Calculated properties

r2SCAN gives K2PtBr5 [P4/m] a volumetric mass density of 4.05 g/cm3, a formation energy ΔE<sub>cp</sub> relative to the most competing phases of 38 meV per atom and an energy of cohesion of 2.94 eV/atom.
r2SCAN+D4 gives SiNH2Cl6 [P1] a volumetric mass density of 1.82 g/cm3.
r2SCAN gives full-Heusler YPd<sub>2</sub>Sb a volumetric mass density of 9.05 g/cm3, a formation energy ΔE<sub>cp</sub> relative to the most competing phases of 118 meV per atom, an energy of cohesion of 4.61 eV/atom and a density of states at the Fermi level of 0.29 per eV per atom.
r2SCAN+rVV10 gives Rb<sub>2</sub>Pt [Fm-3m] a volumetric mass density of 5.19 g/cm3, a formation energy ΔE<sub>cp</sub> relative to the most competing phases of 157 meV per atom and an energy of cohesion of 2.55 eV/atom.
r2SCAN+rVV10 gives PbSe<sub>2</sub> [I4/mcm] a volumetric mass density of 7.56 g/cm3, a formation energy ΔE<sub>cp</sub> relative to the most competing phases of 31 meV per atom and an energy of cohesion of 3.25 eV/atom.
r2SCAN+D4 predicts that (H<sub>3</sub>O)NO<sub>3</sub> [R3] has a volumetric mass density of 1.85 g/cm3 and a formation energy ΔE<sub>cp</sub> relative to the most competing phases of 9 meV per atom. In experiments on (H3O)NO3 (orthorhombic, Pna21), the density is 1.816 g/cm³ (single crystal, 85 K, measured density).
r2SCAN gives Na<sub>5</sub>Cu<sub>4</sub>O<sub>9</sub> [C2/m] a volumetric mass density of 4.08 g/cm3, a formation energy ΔE<sub>cp</sub> relative to the most competing phases of 43 meV per atom and an energy of cohesion of 3.70 eV/atom.
r2SCAN+rVV10 predicts that YbCl<sub>2</sub> [P6<sub>3</sub>mc] has a volumetric mass density of 5.03 g/cm3, a formation energy ΔE<sub>cp</sub> relative to the most competing phases of 35 meV per atom and an energy of cohesion of 4.28 eV/atom. As measured, YbCl2 (SrI2 type, Pbca) has a density of 5.303 g/cm³ (298 K, X-ray diffraction).
r2SCAN+rVV10 predicts that RbCdSb [P6<sub>3</sub>/mmc] has a volumetric mass density of 4.87 g/cm3, a formation energy ΔE<sub>cp</sub> relative to the most competing phases of 13 meV per atom and an energy of cohesion of 2.15 eV/atom.
r2SCAN gives MgAlBO<sub>4</sub> [I-4] a volumetric mass density of 2.95 g/cm3. In experiments on MgAlBO4 (sinhalite, Pnma), the density is 3.48 g/cm³ (single crystal).
r2SCAN gives ScAl<sub>3</sub>C<sub>3</sub> [P6<sub>3</sub>/mmc] a volumetric mass density of 3.32 g/cm3 and a formation energy ΔE<sub>cp</sub> relative to the most competing phases of -83 meV per atom.
PBE predicts that B20 MnGe has a volumetric mass density of 7.87 g/cm3, a formation energy ΔE<sub>cp</sub> relative to the most competing phases of 22 meV per atom, an energy of cohesion of 3.91 eV/atom and a density of states at the Fermi level of 0.37 per eV per atom.
r2SCAN predicts that MgRh<sub>3</sub>B [Pm-3m] has a volumetric mass density of 8.46 g/cm3, an energy of cohesion of 5.26 eV/atom and a density of states at the Fermi level of 0.64 per eV per atom.
PBEsol gives CuAl [R-3m] a volumetric mass density of 5.557 g/cm3, a ⟨d<sub>NN</sub>⟩ of 2.528 Å, an a-axis lattice constant of 2.756 Å, a lattice constant c of 24.66 Å and an avg. NN distance at the Cu site (12 neighbors) of 2.642 Å. Experiment gives CuAl (body-centered orthorhombic) a density of 5.13 g/cm³.
r2SCAN predicts that Ba<sub>2</sub>Au [Fm-3m] has a volumetric mass density of 6.28 g/cm3, a formation energy ΔE<sub>cp</sub> relative to the most competing phases of 38 meV per atom, an energy of cohesion of 3.02 eV/atom and a density of states at the Fermi level of 1.20 per eV per atom.
r2SCAN predicts that KNd<sub>2</sub>CuS<sub>4</sub> [Cmcm] has a volumetric mass density of 4.37 g/cm3 and a formation energy ΔE<sub>cp</sub> relative to the most competing phases of -12 meV per atom.
r2SCAN gives Sr6NiGe [P3m1] a volumetric mass density of 3.11 g/cm3, an energy of cohesion of 2.63 eV/atom and a density of states at the Fermi level of 0.818 per eV per atom.
r2SCAN gives Nb<sub>4</sub>CoGe [P4/mcc] a volumetric mass density of 8.53 g/cm3, a formation energy ΔE<sub>cp</sub> relative to the most competing phases of 34 meV per atom, an energy of cohesion of 5.99 eV/atom and a density of states at the Fermi level of 0.81 per eV per atom.
r2SCAN predicts that BaPdIn [P2<sub>1</sub>3] has a volumetric mass density of 6.31 g/cm3, a formation energy ΔE<sub>cp</sub> relative to the most competing phases of 3 meV per atom, an energy of cohesion of 3.51 eV/atom and a density of states at the Fermi level of 0.57 per eV per atom.
r2SCAN gives Cs<sub>2</sub>SbO<sub>2</sub>(AsO<sub>4</sub>) [P2<sub>1</sub>/m] a volumetric mass density of 4.80 g/cm3, a formation energy ΔE<sub>cp</sub> relative to the most competing phases of -34 meV per atom and an energy of cohesion of 4.15 eV/atom.
r2SCAN predicts that ScMg2Si2 [P4/mmm] has a volumetric mass density of 2.62 g/cm3, an energy of cohesion of 3.60 eV/atom and a density of states at the Fermi level of 0.34 per eV per atom.
vdW-DF3-opt2 gives In4NbMoS4 [P-6m2] a volumetric mass density of 5.92 g/cm3, a formation energy ΔE<sub>cp</sub> relative to the most competing phases of 40 meV per atom and a density of states at the Fermi level of 0.48 per eV per atom.
r2SCAN predicts that LaPdP [P-6m2] has a volumetric mass density of 7.22 g/cm3, a formation energy ΔE<sub>cp</sub> relative to the most competing phases of 13 meV per atom, an energy of cohesion of 5.23 eV/atom and a density of states at the Fermi level of 0.27 per eV per atom.
r2SCAN+rVV10 predicts that RbBeCl<sub>3</sub> [P3<sub>1</sub>] has a volumetric mass density of 2.70 g/cm3 and an energy of cohesion of 3.70 eV/atom.